Calculated properties

When Cu2GaHoO7Sr2 (Ima2, #46) is calculated with r2SCAN, the net moment without 4f moments is 0.00 μB per formula unit.
When BaSi2 (P6/mmm, #191) is calculated with PBEsol, the density of states within about 0.4 eV of the Fermi level is 0.537 states/eV per atom.
When Nb5Ta4 (I4/mmm, #139) is calculated with r2SCAN, the elastic constant (C11) is 269 GPa, the elastic constant (C12) is 149 GPa, the elastic constant (C13) is 147 GPa, the elastic constant (C33) is 270 GPa, the elastic constant (C44) is 38.8 GPa and the elastic constant (C66) is 39.2 GPa.
We ran DD-r2SCANH with spin-orbit coupling on AlBBaO4 (C2, #5) and found that its calculated band gap is 8.00 eV.
We ran r2SCAN on AsNa2S3 (C2/m, #12) and found that its nearest neighbours (As–S) is 2.15 Å and its nearest neighbours (Na–S) is 2.89 Å.
We ran r2SCAN+rVV10 on Pnma Ru4Si3(001) on Fm-3m ZrB12(100) and found that its work of separation is 3.43 J/m², its shortest distance across is 1.98 Å and its contact potential is -0.32 eV.
When La5Sn2Sb (I4/mcm) is calculated with r2SCAN, the mean Bader charge (La) is 1.07 e, the mean Bader charge (Sn) is -1.72 e and the mean Bader charge (Sb) is -1.88 e.
We ran r2SCAN on P2TaTi2 (P4/mbm, #127) and found that its interband ε2 (3 eV) is 13 and its interband ε2 (5 eV) is 9.8.
When Ba3Hg5 (P6_3/mcm, #193) is calculated with r2SCAN, the volume is 35.6 Å³ per atom.
When magnesite (CMgO3) (R-3c, #167) (at 15 GPa) is calculated with DD-r2SCANH, the calculated smallest direct gap is 9.816 eV.
We ran r2SCAN on BKO14S4 (Cc, #9) and found that its energy above hull is 0.0 meV/atom, its cohesive energy is 4.47 eV/atom and its density is 2.29 g/cm³.
When Se4SnTi (C2/m, #12) is calculated with r2SCAN+rVV10, the wavelength (dip in reflectance) is 560 nm and the reflectance (dip in reflectance) is 29 %.